{"compound": "hexagonal InGaO3", "space_group": "P63/mmc", "system": "+1.6% biaxial strain in the (11-20) plane, other dimensions held", "method": "r2SCAN meta-GGA", "strain energy [meV per atom]": 7.179, "mean in-plane stress (negative in compression) [GPa]": 6.455}
{"compound": "Sr₅Cu₂O₈", "space_group": "I4/mmm", "method": "perturbation theory (r2SCAN+U)", "high-frequency dielectric constant used as input to AMSET": 4.6}